Computed values

formula; symmetry; system; functional; result
monoclinic Zr3Pd2Ni2Bi2P2; Pm, no. 6; -; DFT-PBEsol; volume per atom 17.9 Å3/atom
trigonal La2Al3Si3(01-13) surface; P3m1, no. 156; -; DFT-r2SCAN; surface energy σ 1.01 J/m^2
tetragonal YMg2Ni2; I4/mmm, no. 139; -; DFT-r2SCAN; resistivity–mean free path product along the worst axis 12.0 ×10⁻¹⁶ Ω m²
monoclinic La2Ti2O5Se2; C2/m, no. 12; T/K = 300; DFT-r2SCAN; "a-axis lattice thermal conductivity 4.2 W m-1 K-1; b-direction phonon thermal conductivity kph 4.4 W m-1 K-1; lattice part of the thermal conductivity along c 2.2 W m-1 K-1"
tetragonal Ni7GeAs2; I4/mmm, no. 139; -; DFT-r2SCAN; heat of formation -0.23 eV atom⁻¹
monoclinic Li4CrF6; P21/c, no. 14; -; DFT-HSE06; calculated lowest direct bandgap 4.59 eV
orthorhombic LiZn2AlO4; Pmn21, no. 31; -; DFT-HSE06; net spin moment 0.00 μB/atom
monoclinic Cd3Zn5S2Te6; Cm, no. 8; -; DFT-r2SCAN; "calculated largest energy gap near the Fermi level 0.804 eV; calculated E_LUMO − E_HOMO 0.804 eV"
orthorhombic thallium fluoride(2 0 1) surface; Pbcm, no. 57; Tl termination above F; r2SCAN+rVV10; scalar surface stress ½ Tr f (positive if tensile) 0.1 N/m
film of rhombohedral Sb2Te3(0001) on cubic PoO2(111); -; -; r2SCAN+rVV10; "ideal work of separation (W_sep) 0.385 J/m^2; shortest interfacial contact distance 3.09 Å; dipole-induced potential shift at the interface -0.564 eV"
CuAu-I-type Ga2SbAs(1 0 0) surface; -; GaSb termination above GaAs, from the bulk band edges; r2SCAN+rVV10; surface ionization energy 4.80 eV
orthorhombic Sc2SeO5; Aem2, no. 39; -; r2SCAN+D3(BJ); volume per atom 12.2 Å3/atom